First-principles data

* AgCuSbS$_{4}$ (Imma): DFT-r2SCAN total spin moment 0.00 μB per formula unit